When β1-NiZn in P4/mmm is calculated with GGA-PBE, the elastic constant C13 is 135.9 GPa, the elastic constant C33 is 176.4 GPa, the elastic constant C44 is 106.3 GPa, the ν (Hill average) is 0.316, the aggregate compressional wave velocity VP is 5.232 km s⁻¹ and the transverse wave speed cT in a polycrystalline solid is 2.713 km s⁻¹.